First-principles data

Nb3Mo2Ru in Cmmm, #65 by r²SCAN → V/N 16.4 Å3/atom